DFT results

When neutral V_{O} (site 2 of 4) in ScYGe2O7 (space group C2) (33 atoms per supercell, pure elements as reference) is calculated with DFT-PBEsol, the formation energy is 3.98 eV. When Sr2Mn2O5 (space group Pbam) is calculated with r2SCAN+U, the energy above the ground-state hull is 0.0 meV/atom and the ρ_calc is 5.35 g/cm3. When Al3O3(PO4) (space group R3m) is calculated with DFT (r2SCAN) (remark: signs depend on the cell's orientation), the second harmonic generation (SHG) coefficient d33 is 0.82 pm/V, the second harmonic generation (SHG) coefficient d22 is -0.51 pm/V and the second harmonic generation (SHG) coefficient d31 is -0.14 pm/V. When electron transport in SnCaF6 (space group R-3) is calculated with HSE06 with spin–orbit coupling, the thermoelectric power at 900 K and a carrier density of 1e+18 cm⁻³ is -593 μV K⁻¹, the thermoelectric power at 900 K and a carrier density of 1e+19 cm⁻³ is -396 μV K⁻¹, the thermoelectric power at 900 K and a carrier density of 1e+20 cm⁻³ is -206 μV K⁻¹ and the thermoelectric power at 900 K and a carrier density of 1e+21 cm⁻³ is -65 μV K⁻¹. When BeHg3Te4 (space group P-43m) is calculated with DFT (r2SCAN), the volume per atom is 31.9 Å^3/atom. We ran DFT (r2SCAN) on InTi4N3 (space group P63/mmc) and found that its d_NN(Ti–N) is 2.07 angstrom and its d_NN(In–Ti) is 2.97 angstrom. When V_{Co} in cobalt triphosphide skutterudite (growth conditions giving the lowest defect formation energy) is calculated with r2SCAN with HSE06 band edges (remark: further charges may be stable), the midgap formation energy is 2.37 eV. When NiFe3H (space group Pm-3m) is calculated with DFT (r2SCAN), the total magnetic moment per atom is 1.74 μB per atom. We ran PET-OMat-S+D3(BJ) (machine-learned potential) on SnHf4S7Se3 (space group P3m1) (uniaxial strain ε = +1.6% along [11-20]) and found that its ΔE vs. the undeformed cell is 2.145 meV/atom and its uniaxial stress σ (positive in tension) is 1.882 GPa. We ran DFT (r2SCAN) on Sr2CoGaN (space group P4/mmm) and found that its interband part of Im ε(ω) at a photon energy of 0.5 eV is 30, its interband part of Im ε(ω) at a photon energy of 0.75 eV is 36, its interband part of Im ε(ω) at a photon energy of 1 eV is 38, its interband part of Im ε(ω) at a photon energy of 1.25 eV is 20, its interband part of Im ε(ω) at a photon energy of 1.5 eV is 11 and its interband part of Im ε(ω) at a photon energy of 2 eV is 8.5. We ran r2SCAN+rVV10 on Gd2GeAt2 (space group P-3m1) and found that its total magnetic moment per atom is 0.00 μB per atom. When Au_{Pd} (8-fold site) in Ga4Pd3Ba (space group P4/mmm) (8.33% Au doping) is calculated with DFT (r2SCAN), the density of states within about 0.4 eV of the Fermi energy is 0.417 states/eV per atom. We ran r2SCAN+rVV10 on BiYTe3 (space group R3m) and found that its formation enthalpy is -0.95 eV atom⁻¹. When C16H26Cl4N2O8Pt (space group P-1) is calculated with r2SCAN+rVV10, the C11 is 25.6 GPa, the C12 is 15.0 GPa, the C13 is 11.9 GPa, the C22 is 31.6 GPa, the C23 is 14.0 GPa and the C33 is 38.4 GPa. We ran r2SCAN+rVV10 on Sn2CaSe3 (space group P-3m1) and found that its m_e* (∥ ab) is 0.19 m_e and its m_e*[001] is 0.33 m_e. We ran DFT (r2SCAN) on the (001) surface of Ca5Si3 (space group I4/mcm) (ending in Si over 2 Ca and, on the other side, ending in 2 Ca over CaSi2) and found that its mean E_surf is 1.04 J/m^2 and its isotropic part of the mean tensile surface stress is -0.6 N/m.